First-principles data

Calculations on Zn on Mo's site in Ba2ZnMoO6 (space group Fm-3m) (in the growth that favours it most) with r²SCAN with HSE06 band edges yield a defect formation energy of the -4 charge state for EF at the valence band edge of 11.28 eV.